Calculated properties

compound; space group; method; result
CaF2-type PtGa2; -; GGA-PBE; "unit cell volume 217.2 Å³; number of formula units Z 4"
MgZnO2; P3m1; GGA-PBEsol; unit cell volume (4 atoms) 47.42 Å³
Ir2S3; Pbcn; r2SCAN+rVV10; "unit cell volume (Z = 4) 313.4 Å³; volume per atom 15.67 Å³"
TiVRuSi2; Pmc21; SG4; unit cell volume (10 atoms) 137.2 Å³
VWTiRu; F-43m; r²SCAN; "unit cell volume (Z = 4) 232.3 Å³; volume per atom 14.52 Å³"
Li2AgAs; F-43m; GGA-PBE; unit cell volume (Z = 4) 254.4 Å³
CuZnAs; F-43m; PET-MAD-S 1.6 (machine-learned potential); "unit cell volume 197.9 Å³; number of atoms in the cell 12"
VNi8; I4/mmm; GGA-PBE; "unit cell volume 198.0 Å³; number of atoms in the cell 18"